First-principles data

With r2SCAN+U, we obtain for NaCa₂Mn₂V₃O₁₂ (#142) an elastic shear modulus of 47 GPa and an E-modulus of 123 GPa.

With DFT (r2SCAN), we obtain for BaPd₃Zn₂ (#191) an electronic DOS at the Fermi energy of 0.28 per eV per atom.

With DFT (r2SCAN), we obtain for LaMnSi₂ (#11) a mean net atomic charge of La from Bader analysis of 1.41 e, a mean net atomic charge of Mn from Bader analysis of 0.35 e and a mean net atomic charge of Si from Bader analysis of -0.88 e.

With r2SCAN+rVV10, we obtain for V2CS2 (R-3m) an electronic DOS at the Fermi energy of 0.31 per eV per atom.

With DFT (r2SCAN), we obtain for Mn₂Al (#139) a lightness (L*) of 76, an a* (CIELAB colour) of -1, a color parameter b* of 4 and a chroma C* of 4.

With DFT (r2SCAN), we obtain for Hf3MoB4 (Pm) an orbital-resolved DOS at E_F for Hf 5d (eV⁻¹ per Hf atom) of 0.48, an orbital-resolved DOS at E_F for Mo 4d (eV⁻¹ per Mo atom) of 0.85 and an orbital-resolved DOS at E_F for B 2p (eV⁻¹ per B atom) of 0.080.

With r2SCAN+rVV10, we obtain for ScUBr₆ (#12) an enthalpy of formation of -1.78 eV/atom.

Calculations on In₂SbTe₅ (#12) with r2SCAN+rVV10 yield a magnetic moment of 0.00 μB per atom.

Calculations on Li₄Ca₂MgSi₂N₆ (#12) (temperature: 600 K) with DFT (r2SCAN) yield a cutoff frequency for 50% of the phonon heat transport of 123 1/cm and a cutoff frequency for 90% of the phonon heat transport of 341 1/cm.

Calculations on Ge_Y in Y₄GeO₈ (#62) (8d: 0.1, 0.01, 0.53) with r2SCAN with HSE06 band edges yield a ZPL for capture of a valence-band hole (initial charge state -1) of 2.83 eV, a relaxation energy E_rel (hole capture, initial charge -1) of 1.39 eV, a ⟨ħω⟩ (h⁺ capture, initial q = -1) of 52 meV, a lower bound on the Huang–Rhys factor S for hole capture in charge state -1 of 26.9, a classical activation barrier to radiationless hole capture at a centre of charge -1 of 0.37 eV and a vertical emission energy for radiative hole capture by the -1 state of 1.44 eV.

Calculations on the (010) surface of SbN2F5 (Immm) (ending in 2 F over N, from the bulk band edges) with r2SCAN+rVV10 yield a surface electron affinity (EA) of 5.78 eV.

Calculations on Cl on O's site in Mg2Pt3O8 (C2/m) (site 4i at 0.4 0 0.63) with hybrid DFT (HSE06) yield an E(+/0) - E_VBM of 2.19 eV and an E_CBM - E(+/0) of 0.85 eV.

With HSE06 + SOC, we obtain for n-type conduction in Ca₂AlNbO₆ (#14) a Seebeck coefficient (1e+18 cm⁻³ doping, 900 K) of -807 uV/K, a Seebeck coefficient (1e+19 cm⁻³ doping, 900 K) of -608 uV/K, a Seebeck coefficient (1e+20 cm⁻³ doping, 900 K) of -411 uV/K and a Seebeck coefficient (1e+21 cm⁻³ doping, 900 K) of -222 uV/K.

Calculations on Ba₂PtCu₆Ga (#166) with DFT (r2SCAN) yield a theoretical band gap with SOC of 0.00 eV.

With r2SCAN+rVV10, we obtain for BiB₄O₆(OH)₃ (#2) a VB1–VB2 splitting of 0.11 eV.

With DFT (r2SCAN), we obtain for ScNpZrO₆ (#102) a theoretical smallest direct gap of 1.08 eV.

Calculations on CsPtO₂ (#63) with r2SCAN+rVV10 yield a single-crystal elastic constant C11 of 22.0 GPa, a single-crystal elastic constant C12 of 26.5 GPa, a single-crystal elastic constant C13 of 17.9 GPa, a single-crystal elastic constant C22 of 59.5 GPa, a single-crystal elastic constant C23 of 27.5 GPa and a single-crystal elastic constant C33 of 191 GPa.

With DFT (r2SCAN), we obtain for Sc4NS3 (Cmmm) a single-crystal elastic constant C44 of 72.5 GPa, a single-crystal elastic constant C55 of 112 GPa and a single-crystal elastic constant C66 of 65.8 GPa.

Calculations on MgGe₄V₂O₁₂ (#1) with r2SCAN+U yield a magnetic moment of 0.00 μB per atom.

Calculations on Ga2Ge2O7 (C2/c) (carriers: electrons) with hybrid DFT (HSE06) yield a HSE06 electron effective mass along the lightest direction of 0.32 mₑ, an effective mass m* of electrons along the axis of largest mass from the HSE06 hybrid functional of 0.35 mₑ, an assured m*_DOS,e (HSE06) of 0.33 mₑ, a N_v*K* (electrons, HSE06) of 1, an assured N_v*K* for electrons (HSE06) of 1 and a minimum vertical separation between the two lowest conduction bands near the CBM (HSE06) of 2.37 eV.

With DFT (r2SCAN), we obtain for a (001) slab of ordered Hf₁.₅Zr₀.₅B₃ (#38) an E_surf of 2.25 J/m².

Calculations on tetragonal SiS2 (I-42d) (-0.5% uniaxial strain along [100]) with PET-OMat-S (machine-learned potential) yield an energy relative to the unstrained structure of 0.056 meV atom⁻¹ and a tension-positive uniaxial stress of -0.154 GPa.

With DFT (r2SCAN), we obtain for MgTa₂Pt₉ (#123) a bulk modulus K of 247 GPa.

With hybrid DFT (HSE06), we obtain for F_Te in trigonal tellurium an E(+/0) - E_VBM of 0.26 eV and an E(0/-) - E_VBM of 0.29 eV.